Simulation summary

* InPtY [P-62m]: DFT-r2SCAN modulus of rigidity (G) 33.2 GPa, Young's modulus E 90.4 GPa, Poisson's ratio σ 0.36, crystal density 10.2 g/cm^3, incompressibility K 109 GPa, universal anisotropy 1.1
* Ga8FeEr2 [P4/mmm]: DFT-r2SCAN modulus of rigidity (G) 52.6 GPa, Young's modulus E 130 GPa, Poisson's ratio σ 0.23, crystal density 8.13 g/cm^3, incompressibility K 81.3 GPa, universal anisotropy 0.07
* Sc2AuLaTe6 [Cmc2_1]: DFT-r2SCAN modulus of rigidity (G) 15 GPa, Young's modulus E 38 GPa
* HfY4As5 [I4/m]: DFT-r2SCAN modulus of rigidity (G) 63.1 GPa, Young's modulus E 154 GPa, Poisson's ratio σ 0.22, crystal density 6.44 g/cm^3, incompressibility K 91.2 GPa, universal anisotropy 0.55
* AlCo2Pr2 [C2/c]: DFT-r2SCAN modulus of rigidity (G) 24.3 GPa, Young's modulus E 64.9 GPa, Poisson's ratio σ 0.34, crystal density 6.84 g/cm^3, incompressibility K 64.6 GPa, universal anisotropy 0.19
* Al3Cu2Ba [Cmcm]: DFT-r2SCAN modulus of rigidity (G) 54.1 GPa, Young's modulus E 131 GPa, Poisson's ratio σ 0.21, crystal density 5.02 g/cm^3, incompressibility K 74.6 GPa, universal anisotropy 0.16
* Y2NiZn [P21/m]: DFT-r2SCAN modulus of rigidity (G) 18.2 GPa, Young's modulus E 50.1 GPa, Poisson's ratio σ 0.37, crystal density 5.81 g/cm^3, incompressibility K 64.5 GPa, universal anisotropy 1.3
* SrNiTiP3O12 [R3]: r²SCAN+U modulus of rigidity (G) 50.7 GPa, Young's modulus E 115 GPa, Poisson's ratio σ 0.13, crystal density 3.55 g/cm^3, incompressibility K 43.7 GPa, universal anisotropy 0.97
* Hf6ScLu7N14 [R-3]: DFT-r2SCAN modulus of rigidity (G) 177 GPa, Young's modulus E 423 GPa
* Ga3Ni7 [C2/m]: DFT-r2SCAN modulus of rigidity (G) 78.7 GPa, Young's modulus E 208 GPa, Poisson's ratio σ 0.32, crystal density 9.16 g/cm^3, incompressibility K 196 GPa, universal anisotropy 1.4
* Ta2GeSiAs2 [P-4m2]: DFT-r2SCAN modulus of rigidity (G) 109 GPa, Young's modulus E 267 GPa
* MoAlO3 [C2/c]: r²SCAN+U modulus of rigidity (G) 52 GPa, Young's modulus E 141 GPa
* Sc3AsS [Pnma]: DFT-r2SCAN modulus of rigidity (G) 57.3 GPa, Young's modulus E 141 GPa, Poisson's ratio σ 0.23, crystal density 4.19 g/cm^3, incompressibility K 87.8 GPa, universal anisotropy 0.33
* CuZr4Hf [P4/mmm]: DFT-r2SCAN modulus of rigidity (G) 41.4 GPa, Young's modulus E 109 GPa, Poisson's ratio σ 0.32, crystal density 7.95 g/cm^3, incompressibility K 102 GPa, universal anisotropy 0.85
* SnYF7 [P2_1/c]: DFT-r2SCAN modulus of rigidity (G) 36.5 GPa, Young's modulus E 89.1 GPa, Poisson's ratio σ 0.22, crystal density 4.33 g/cm^3, incompressibility K 51.3 GPa, universal anisotropy 2.0
* CoErB [P4/nmm]: DFT-r2SCAN modulus of rigidity (G) 73 GPa, Young's modulus E 175 GPa
* Al3GaSb4 [P-43m]: r²SCAN+rVV10 modulus of rigidity (G) 32.7 GPa, Young's modulus E 82.3 GPa, Poisson's ratio σ 0.26, crystal density 4.56 g/cm^3, incompressibility K 56.9 GPa, universal anisotropy 0.46
* PtCaSr2 [Cmcm]: r²SCAN+rVV10 modulus of rigidity (G) 13.3 GPa, Young's modulus E 33.7 GPa, Poisson's ratio σ 0.27, crystal density 4.85 g/cm^3, incompressibility K 23.4 GPa, universal anisotropy 0.37
* AlIr4Mn3 [Pmmm]: DFT-r2SCAN modulus of rigidity (G) 121 GPa, Young's modulus E 309 GPa, Poisson's ratio σ 0.28, crystal density 14.4 g/cm^3, incompressibility K 235 GPa, universal anisotropy 0.38
* ScTi2N3 [C2/m]: DFT-r2SCAN modulus of rigidity (G) 192 GPa, Young's modulus E 464 GPa
* Sn3SrS4 [Pm]: r²SCAN+rVV10 modulus of rigidity (G) 24.8 GPa, Young's modulus E 62.0 GPa, Poisson's ratio σ 0.25, crystal density 4.77 g/cm^3, incompressibility K 40.3 GPa, universal anisotropy 1.2
* MoW3V3 [P-1]: DFT-r2SCAN modulus of rigidity (G) 89.3 GPa, Young's modulus E 240 GPa, Poisson's ratio σ 0.34, crystal density 12.9 g/cm^3, incompressibility K 257 GPa, universal anisotropy 0.42
* Sn2RhHf6 [P-62m]: DFT-r2SCAN modulus of rigidity (G) 66.6 GPa, Young's modulus E 171 GPa, Poisson's ratio σ 0.28, crystal density 12.4 g/cm^3, incompressibility K 130 GPa, universal anisotropy 0.35
* Ga2ZnS4 [R3m]: DFT-r2SCAN modulus of rigidity (G) 23 GPa, Young's modulus E 60 GPa